Calculated properties

At the MACE-MPA-0+D3(BJ) (machine-learned potential) level, Sc2InAlO6 [P-6m2] shows a volume of the unit cell (10 atoms) of 118.4 Å³.
According to r²SCAN+rVV10, RbKGeSeS2 [C2/m] has a volume of the unit cell of 721.7 Å³ and a number of atoms in the cell of 24.
At the DFT (r2SCAN) level, KNiIn4 [Cmcm] shows a volume of the unit cell (24 atoms) of 577.9 Å³ and a volume per atom of 24.08 Å³.
At the LAK level, BaMg2P2 [I4/mmm] shows a volume of the unit cell (10 atoms) of 243.1 Å³.
At the PET-OMat-S (machine-learned potential) level, Ga3Al2As5 [I-4m2] shows a volume of the unit cell of 474.1 Å³, a number of atoms in the cell of 20 and a volume per atom of 23.70 Å³.
At the DFT (r2SCAN) level, MnIr5 [Cmmm] shows a volume of the unit cell of 168.4 Å³ and a number of formula units Z of 2.
At the DFT (r2SCAN) level, 87R-SiC [R3m] shows a volume of the unit cell (hexagonal axes, Z = 87) of 1798 Å³.
According to PET-OMat-S (machine-learned potential), MgHf2In [P4/mmm] has a volume of the unit cell (Z = 1) of 85.67 Å³ and a volume per atom of 21.42 Å³.
According to DFT (r2SCAN), Ge has a volume of the unit cell of 182.9 Å³ and a number of atoms in the cell of 8.
According to r²SCAN+rVV10, PdGeTeS2 [C2/m] has a volume of the unit cell (Z = 4) of 484.8 Å³.
According to r²SCAN+rVV10, GdOI [Pmmn] has a volume of the unit cell of 165.1 Å³ and a number of formula units Z of 2.
At the rev-vdW-DF2 level, GaAl2S3 [C2/m] shows a volume of the unit cell of 527.2 Å³, a number of formula units Z of 4 and a volume per atom of 21.97 Å³.